With SevenNet-0 (machine-learned potential), we obtain for CaCdPH (P63mc) a ΔE_f of -0.59 eV/atom. With evGW0@r²SCAN, we obtain for elpasolite Cs2NaYCl6 a theoretical E_g (direct) of 8.434 eV.